First-principles data

r2SCAN+D4 predicts that Al3GaP2As2 (P-1) has an E_form of -0.34 eV/atom.

BEEF-vdW gives In2Ga4AlSb7 (Imm2) (remark: doubtful: it includes the strain energy of another functional's geometry) an E_form of -0.12 eV/atom.